First-principles data

Cu3Ag3Sn2In2 [Pm] was studied in r2SCAN meta-GGA, where its conventional cell volume equals 187.6 Å³ and its number of atoms in the cell equals 10. ScPtPd2 [P4/mmm] was studied in HSE06 hybrid DFT, where its conventional cell volume (Z = 1) equals 62.86 Å³ and its volume per atom equals 15.72 Å³. AlB2-type TiB2 [P6/mmm] was studied in DFT (PBEsol), where its conventional cell volume equals 25.13 Å³, its number of atoms in the cell equals 3 and its volume per atom equals 8.376 Å³. Within r2SCAN+rVV10, NbCd7Sn8Sb8As8 [P1] is found to have a conventional cell volume of 994.6 Å³ and a number of atoms in the cell of 32. Li4ReO5 [I4/m] was studied in r2SCAN meta-GGA, where its conventional cell volume equals 172.6 Å³ and its number of formula units Z equals 2. HfZrO4 [I-4m2] was studied in MACE-MPA-0 (machine-learned potential), where its conventional cell volume (12 atoms) equals 175.6 Å³. Within r2SCAN meta-GGA, Sb2ScAlO6 [R3m] is found to have a conventional cell volume (hexagonal axes, Z = 3) of 390.8 Å³. Within r2SCAN meta-GGA, RbCuS4 [P2_12_12_1] is found to have a conventional cell volume (Z = 4) of 590.6 Å³. Within DFT-LDA, Ag2HgPbTe4 [I-42m] is found to have a conventional cell volume (16 atoms) of 526.6 Å³. PbTi2O5 [Pmmn] was studied in r2SCAN+U, where its conventional cell volume (16 atoms) equals 219.7 Å³ and its volume per atom equals 13.73 Å³. AgAu3Al4O8 [Imm2] was studied in SevenNet-l3i5 (machine-learned potential), where its conventional cell volume equals 369.0 Å³, its number of atoms in the cell equals 32 and its volume per atom equals 11.53 Å³. ZrMoS5 [I4mm] was studied in DFT (PBE), where its conventional cell volume equals 495.8 Å³ and its number of atoms in the cell equals 14. Within DFT (PBE), InGa3PAs3 [Pmm2] is found to have a conventional cell volume of 195.3 Å³ and a number of formula units Z of 1. InAlN2 [P3m1] was studied in r2SCAN meta-GGA, where its conventional cell volume equals 51.74 Å³ and its number of formula units Z equals 1. Hf3Pd3BiSb2 [P-62m] was studied in DFT (PBEsol), where its conventional cell volume (9 atoms) equals 175.9 Å³. Within r2SCAN meta-GGA, Ta4IrCd3 [Pmmm] is found to have a conventional cell volume of 142.1 Å³ and a number of atoms in the cell of 8.